Q: What does r2SCAN+U with independent particles and G0W0's gap, where absorption reaches 1 per μm give for cubic spinel CdCr<sub>2</sub>O<sub>4</sub> (using the r2SCAN+U-optimized structure) (remark: by direct transitions alone, 0.39 eV above the indirect gap)?
A: The calculated optical gap is 3.43 eV.